- Cs₂PdClF₃ (Amm2, #38): DFT (r2SCAN) electron effective mass along c 1.8 m_0, electron effective mass along [010] 2.9 m_0
- KMnVBr6 (C2/c): r²SCAN+U+rVV10 electron effective mass along a 4.1 m_0, electron effective mass along [010] 7.4 m_0
- NaCd₂MnBr₈ (sodium cadmium manganese bromide) (P2/m, #10): r²SCAN+U+rVV10 electron effective mass along [010] 5.8 m_0
- RbTlSiTe2S (C2/m): r²SCAN+rVV10 electron effective mass along a 0.36 m_0, conduction-band effective mass normal to the (001) plane 1.2 m_0, electron effective mass along [010] 3.6 m_0
- LaYO2I2 (P4mm): r²SCAN+rVV10 ab-plane effective electron mass 0.94 m_0, electron effective mass along c 1.8 m_0
- Rb₂PdAuO₄ (rubidium palladium gold oxide) (Amm2, #38): DFT (r2SCAN) electron effective mass along a 2.1 m_0, electron effective mass along [010] 29 m_0
- BaBe₂AsP (I4mm, #107): DFT (r2SCAN) ab-plane effective electron mass 0.35 m_0, electron effective mass along c 3.1 m_0
- Ca₃O₂(AsO₄) (Cmc2₁, #36): DFT (r2SCAN) electron effective mass along c 1.1 m_0, electron effective mass along a 40 m_0, electron effective mass along [010] 49 m_0
- SrO₂ (strontium oxide) (Immm, #71): DFT (r2SCAN) electron effective mass along [010] 0.35 m_0, electron effective mass along a 0.75 m_0, electron effective mass along c 5.1 m_0
- SrGe2As2 (P42mc): r²SCAN+rVV10 ab-plane effective electron mass 0.28 m_0, electron effective mass along c 1.0 m_0
- NiC₄O₄·4H₂O (C2/c, #15): r²SCAN+U+rVV10 electron effective mass along c 1.4 m_0, electron effective mass along [010] 9.1 m_0, effective mass of electrons normal to the (100) plane 21 m_0
- YVSeS3 (P-1): r²SCAN+rVV10 electron effective mass along [010] 1.2 m_0, electron eff. mass (2° off the (100) normal) 2.6 m_0, conduction-band effective mass normal to the (001) plane 39 m_0
- PbCrAsO6 (P312): r²SCAN+U ab-plane effective electron mass 5.3 m_0, electron effective mass along c 4.6 m_0
- CsMg₂Zn₂P₃ (cesium magnesium zinc phosphide) (P4̄m2, #115): DFT (r2SCAN) ab-plane effective electron mass 0.35 m_0, electron effective mass along c 0.46 m_0
- PuSBr (Pmmn): r²SCAN+rVV10 electron effective mass along [010] 3.6 m_0, electron effective mass along a 9.1 m_0
- C₈H₂₂Al₂F₂N₂O₈P₂ (P1̄, #2): r²SCAN+rVV10 effective mass of electrons normal to the (100) plane 0.74 m_0, electron effective mass along c 1.0 m_0, electron effective mass at 10° from the normal to the ac plane 2.1 m_0
- RbYCuBr₅ (rubidium yttrium copper bromide) (C2/c, #15): r²SCAN+rVV10 effective electron mass at 7° to the c direction 0.55 m_0, electron effective mass along [010] 1.3 m_0, electron eff. mass (7° off the (100) normal) 1.5 m_0
- GeOSe (Cc, #9): DFT (r2SCAN) electron effective mass along [010] 0.42 m_0, effective electron mass at 11° to the c direction 0.44 m_0, electron eff. mass (11° off the (100) normal) 0.55 m_0
- YPdF₅ (yttrium palladium fluoride) (P1̄, #2): DFT (r2SCAN) effective electron mass at 21° to the c direction 1.5 m_0, effective electron mass along a direction 22° from [010] 2.0 m_0
- Cs₂Ba₂NpO₆ (cesium barium neptunium oxide) (C2/m, #12): DFT (r2SCAN) electron effective mass along a 16 m_0, conduction-band effective mass normal to the (001) plane 29 m_0, electron effective mass along [010] 36 m_0
- MgP2 (Pna21): DFT (r2SCAN) electron effective mass along c 0.45 m_0, electron effective mass along [010] 0.74 m_0, electron effective mass along a 0.85 m_0
- Na₃LiTi₂O₆ (sodium lithium titanium oxide) (C2/m, #12): DFT (r2SCAN) electron eff. mass (2° off the (100) normal) 3.0 m_0, electron effective mass along [010] 3.2 m_0, effective electron mass at 2° to the c direction 5.1 m_0
- CsTaSBr4 (C2): r²SCAN+rVV10 effective electron mass at 7° to the c direction 0.77 m_0, electron eff. mass (7° off the (100) normal) 2.8 m_0, electron effective mass along [010] 4.8 m_0
- Ca(BF₄)₂ (C2/m, #12): DFT (r2SCAN) effective electron mass at 8° to the c direction 0.72 m_0, electron effective mass perpendicular to that direction 0.81 m_0
- Sr₂W₃O₁₀ (strontium tungsten oxide) (C2/m, #12): r²SCAN+U electron eff. mass (2° off the (100) normal) 0.92 m_0, electron effective mass along [010] 1.9 m_0, effective electron mass at 2° to the c direction 4.5 m_0
- SbAsP₂ (Cm, #8): r²SCAN+rVV10 electron eff. mass (10° off the (100) normal) 0.12 m_0, effective electron mass at 10° to the c direction 0.72 m_0, electron effective mass along [010] 1.2 m_0
- Ba₆ZnCo₅Si₆O₂₄ (P1, #1): r²SCAN+U electron eff. mass (2° off the (100) normal) 0.56 m_0, effective mass of electrons at an angle of 15° to the normal of the ab plane 0.59 m_0, effective electron mass along a direction 15° from [010] 0.61 m_0
- Ba₂ErCu₃O₆ (barium erbium copper oxide) (P4/mmm, #123): DFT (r2SCAN) ab-plane effective electron mass 0.68 m_0, electron effective mass along c 26 m_0
- C₁₅H₁₇FN₂O₅ (P2₁, #4): r²SCAN+rVV10 electron effective mass along a 4.3 m_0, electron effective mass along [010] 16 m_0
- KLuGe2O6 (C2/c): DFT (r2SCAN) effective mass of electrons at an angle of 4° to the normal of the ab plane 0.39 m_0, effective electron mass at 4° to the a direction 0.47 m_0, electron effective mass along [010] 0.52 m_0
- Cs₃CaGe₂Br₉ (P3̄m1, #164): r²SCAN+rVV10 ab-plane effective electron mass 0.41 m_0, electron effective mass along c 0.60 m_0
- CsNaZn₂P₂ (cesium sodium zinc phosphide) (P3̄m1, #164): DFT (r2SCAN) ab-plane effective electron mass 0.39 m_0, electron effective mass along c 0.90 m_0